Calculated properties

When Rb2ZnSnSe4 [I-42m] is calculated with r2SCAN+rVV10 shifted to the HSE06 gap, the refractive index for 589 nm light polarised normal to the c axis is 2.38 and the refractive index for 589 nm light polarised parallel to the c-axis is 2.67.